{"compound": "AgSe₂Tl", "space_group": "#162", "method": "MS2", "total spin moment per formula unit [μB]": 0.00}
{"compound": "Sr3Fe2O4Cl2", "space_group": "I4/mmm", "method": "DFT (r2SCAN)", "total spin moment per formula unit [μB]": 0.00}